{"formula": "FeVAs2", "sg": "Pmn2_1, no. 31", "xc": "DFT (r2SCAN)", "magnetic moment per formula unit [μB]": 3.05}
{"formula": "TiKOSe", "sg": "Pmm2, no. 25", "xc": "DFT (LDA)", "remark": "another spin order may be lower", "magnetic moment [μB per formula unit]": 1.00}
{"formula": "RuTi2InO5", "sg": "P2_1/c, no. 14", "xc": "r2SCAN+U", "magnetic moment [μB per formula unit]": 0.00}
{"formula": "manganese dioxide (MnO2)", "sg": "Pnnm, no. 58", "xc": "hybrid DFT (HSE06)", "net moment per formula unit [μB]": 0.00}
{"formula": "Ac2RaO4", "sg": "Pnma, no. 62", "xc": "hybrid DFT (HSE06)", "total spin moment [μB per formula unit]": 0.00}
{"formula": "quaternary Heusler AlCoFeTi", "xc": "DFT-PBEsol", "total magnetic moment [μB/formula unit]": 0.00}
{"formula": "thorium nitride chloride (ThNCl)", "sg": "P4/nmm, no. 129", "xc": "rev-vdW-DF2", "net magnetic moment [μB per formula unit]": 0.00}
{"formula": "Sn2GaFe3", "sg": "P6/mmm, no. 191", "xc": "AM05+SOC", "remark": "not the ground state", "net moment per formula unit [μB]": 5.16}
{"formula": "RbSb", "sg": "P3121", "xc": "r2SCAN+rVV10", "magnetic moment [μB per formula unit]": 0.00}
{"formula": "LuTe2", "sg": "P-3m1, no. 164", "xc": "r2SCAN+D4", "net moment per formula unit [μB]": 0.00}
{"formula": "In2BaO4", "sg": "P2_1/m, no. 11", "xc": "DFT (r2SCAN)", "magnetic moment [μB/formula unit]": 0.00}
{"formula": "zinc pyroarsenate (Zn2As2O7)", "sg": "C2/c, no. 15", "xc": "r2SCAN+rVV10", "magnetic moment [μB per formula unit]": 0.00}
{"formula": "MgCrTiP3O12", "sg": "R3c, no. 161", "xc": "r2SCAN+U", "remark": "the magnetic order is undecided", "net magnetic moment [μB per formula unit]": 3.00}
{"formula": "BaTeS3", "sg": "Pnma, no. 62", "xc": "DFT-PBE", "magnetic moment [μB/formula unit]": 0.00}
{"formula": "Co6Fe2Mn3Ge", "sg": "Imm2, no. 44", "xc": "DFT-PBEsol", "remark": "another spin order may be lower", "total spin moment per formula unit [μB]": 22.62}
{"formula": "L12 Ni3V", "xc": "hybrid DFT (HSE06)", "remark": "other calculations of this phase find no net moment", "net magnetic moment [μB per formula unit]": 1.22}
{"formula": "C16H28CuN2O2", "sg": "C2/c, no. 15", "xc": "HSE06+D3(BJ)", "remark": "another spin order may be lower", "total magnetic moment [μB/formula unit]": 1.00}
{"formula": "Fe4Cd4CO", "sg": "Pmmm, no. 47", "xc": "DFT-PBEsol", "remark": "another spin order may be lower", "total magnetic moment [μB/formula unit]": 10.53}
{"formula": "MoO", "sg": "C2/m", "xc": "DFT (r2SCAN)", "total magnetic moment [μB per formula unit]": 0.00}
{"formula": "FeCoP", "sg": "F-43m", "xc": "DFT (r2SCAN)", "total spin moment per formula unit [μB]": 0.00}
{"formula": "TiNb8Ga8Sb7", "sg": "P4mm", "xc": "r2SCAN+rVV10", "remark": "the magnetic order is undecided", "net moment [μB/formula unit]": 0.00}
{"formula": "Sr3WO6", "sg": "R-3", "xc": "r2SCAN+rVV10", "magnetic moment [μB/formula unit]": 0.00}
{"formula": "ZnMg", "sg": "Pm-3m, no. 221", "xc": "DFT (r2SCAN)", "net magnetic moment [μB per formula unit]": 0.00}
{"formula": "SnPuNa2Cl8", "sg": "P2/m, no. 10", "xc": "r2SCAN+U", "magnetic moment [μB/formula unit]": 0.00}
{"formula": "BiCoMgK3O6", "sg": "C2, no. 5", "xc": "DFT-PBEsol", "remark": "another spin order may be lower", "magnetic moment [μB/formula unit]": 3.02}
{"formula": "WCr2PtN", "sg": "P4/mmm", "xc": "DFT (r2SCAN)", "magnetic moment [μB/formula unit]": 0.00}
{"formula": "NbIr2Ba3O9", "sg": "P6_3/mmc, no. 194", "xc": "DFT (r2SCAN)", "net moment m per formula unit [Bohr magnetons]": 0.00}
{"formula": "rock-salt CrN", "sg": "Fm-3m", "xc": "LAK", "remark": "in its own antiferromagnetic order", "total magnetic moment [μB per formula unit]": 0.00}
{"formula": "NbCuSiSb", "sg": "P4mm", "xc": "r2SCAN+rVV10", "total spin moment [μB per formula unit]": 0.00}
{"formula": "Tc3CO", "sg": "P-3m1, no. 164", "xc": "DFT (r2SCAN)", "net magnetic moment [μB/formula unit]": 0.00}
{"formula": "NiCo2Ru5", "sg": "R-3m, no. 166", "xc": "SCAN+rVV10", "remark": "another spin order may be lower", "total magnetic moment [μB/formula unit]": 7.54}
{"formula": "NiMnPt2O6", "sg": "Cmmm", "xc": "r2SCAN+U", "total spin moment [μB per formula unit]": 0.00}